First-principles data

1. RuIn3 in P42/mnm, (001) surface, 10.9 Å film: r2SCAN work function 4.36 eV
2. Ti2HfCN2 in P-3m1, (10-10) surface, 8.0 Å film: PBEsol work function 4.05 eV
3. BaPt2As2 in P4/nmm, (111) surface: r2SCAN work function 3.68 eV
4. orthorhombic YAlSi (100) surface in Cmcm, 4.0 Å film: AM05 work function 3.15 eV
5. tetragonal ScIn3 (110) surface in I4/mmm: r²SCAN+rVV10 work function 3.99 eV
6. orthorhombic CaLuPt (010) surface in Cmcm: r²SCAN+rVV10 work function 2.74 eV
7. orthorhombic LuAsTe (010) surface in Cmcm: PBE work function 5.68 eV
8. tetragonal PdPb2 (110) surface in I4/mcm: r²SCAN+rVV10 work function 4.00 eV
9. cubic ordered Mg0.5Cd0.5Pt3 (110) surface in Fm-3m: PBE work function 4.79 eV
10. tetragonal Ca2ScNbSb2 (001) surface in P-4m2: r²SCAN+rVV10 work function 2.38 eV
11. NaPt3O4 in Pm-3n, (110) surface: r²SCAN+rVV10 work function 4.75 eV
12. cubic Li2PtAl (110) surface in F-43m: r2SCAN work function 3.87 eV
13. cubic TiNbRu2 (110) surface in Fm-3m, 4.4 Å film: LDA work function 4.58 eV
14. monoclinic Ac3Cu2Ge4 (112) surface in C2/m: r2SCAN work function 3.26 eV
15. tetragonal ZrPd2 (112) surface in I4/mmm: r2SCAN work function 3.89 eV
16. orthorhombic MnVO4 (100) surface in Cmmm, 9.4 Å film: PBEsol work function 6.35 eV